With HSE06 + SOC, we obtain for mobile holes (h⁺) in AgMg2GaS4 [I-42m, No. 121] a Seebeck coefficient (1e+18 cm⁻³ doping, 600 K) of 808 uV/K, a Seebeck coefficient (1e+19 cm⁻³ doping, 600 K) of 610 uV/K, a Seebeck coefficient (1e+20 cm⁻³ doping, 600 K) of 412 uV/K and a Seebeck coefficient (1e+21 cm⁻³ doping, 600 K) of 216 uV/K.
With HSE06 + SOC, we obtain for free carriers (electrons) in La6MoO12 [R-3, No. 148] (remark: The electrons are so heavy that they may hop rather than move in bands, which the calculation assumes) a Seebeck coefficient (1e+18 cm⁻³ doping, 600 K) of -780 uV/K, a Seebeck coefficient (1e+19 cm⁻³ doping, 600 K) of -582 uV/K, a Seebeck coefficient (1e+20 cm⁻³ doping, 600 K) of -383 uV/K and a Seebeck coefficient (1e+21 cm⁻³ doping, 600 K) of -179 uV/K.